AcTiO3 (Pm-3m); r2SCAN+rVV10 (remark: the magnetic order is undecided); net magnetic moment 0.00 μB per formula unit